Crystal	Space group	Method	Result
CoCu2	P-3m1	EAM (force field)	conventional cell volume 34.79 Å³; number of atoms in the cell 3
TiVCrMn	F-43m	r²SCAN	unit cell volume 200.8 Å³; number of atoms in the cell 16
SrHg	R-3m	PBEsol+D3(BJ)	unit cell volume (hexagonal axes) 171.3 Å³; number of atoms in the cell 6; volume per atom 28.55 Å³
ScVO3	Cc	r²SCAN	volume of the unit cell (Z = 4) 215.8 Å³
CaLaZnSn	F-43m	r²SCAN	volume of the conventional unit cell 444.8 Å³; number of formula units Z 4; volume per atom 27.80 Å³
RbLiSO$_{4}$	F-43m	SevenNet-0 (machine-learned potential)	unit cell volume 474.6 Å³; number of formula units Z 4
ZrBrCl	P6$_{3}$mc	r2SCAN+rVV10	cell volume (Z = 2) 138.9 Å³
CdHg$_{2}$SeTe$_{2}$	I-4m2	Stillinger-Weber (force field)	cell volume V 382.5 Å³; number of atoms in the cell 12
W$_{4}$S$_{3}$Se$_{5}$	Cm	PBE+D3(BJ)	volume of the unit cell 455.0 Å³; number of formula units Z 2
Pb$_{3}$Ti$_{2}$W$_{2}$O$_{13}$	Fmm2	r2SCAN+rVV10	volume of the unit cell 988.8 Å³; number of formula units Z 4
La$_{3}$Cu$_{4}$Sn$_{4}$	Immm	r²SCAN	unit cell volume (Z = 2) 503.8 Å³
Ti2InN	R3m	r²SCAN	unit cell volume (hexagonal axes, 12 atoms) 172.3 Å³
Ti3Ag3C2	R-3m	r²SCAN	cell volume (hexagonal axes, Z = 3) 338.2 Å³; volume per atom 14.09 Å³
MgRh$_{4}$Se$_{8}$	F-43m	GGA-PBEsol	unit-cell volume (52 atoms) 1133 Å³
Co$_{2}$GeS$_{4}$	I-42m	GGA-PBEsol	volume of the conventional unit cell (14 atoms) 250.6 Å³; volume per atom 17.90 Å³
Cd$_{5}$MgSe$_{4}$Te$_{2}$	P3m1	SOGGA	conventional cell volume (12 atoms) 354.1 Å³
ReFeB	Pnma	r²SCAN	conventional cell volume (Z = 4) 123.8 Å³
NbMoMn$_{3}$P$_{5}$	P-6m2	r2SCAN+rVV10	conventional cell volume (Z = 2) 282.8 Å³
tsumoite (BiTe)	-	PBE+D3(BJ)	unit cell volume (12 atoms) 401.9 Å³
In3Ga2Al2Sb7	I-4m2	GGA-PBEsol	conventional cell volume (28 atoms) 874.6 Å³; volume per atom 31.23 Å³
Ag$_{2}$NiSn	Pmmn	GGA-PBEsol	unit-cell volume (Z = 2) 129.0 Å³; volume per atom 16.13 Å³
SiAsS$_{3}$	C2/m	r2SCAN+rVV10	volume of the conventional unit cell 444.0 Å³; number of formula units Z 4; volume per atom 22.20 Å³
ZrHf$_{2}$SiC$_{4}$	R3m	GGA-PBEsol	cell volume V (hexagonal axes) 273.3 Å³; number of formula units Z 3
cubic perovskite BaTiO$_{3}$	-	B3LYP	cell volume V 64.90 Å³; number of formula units Z 1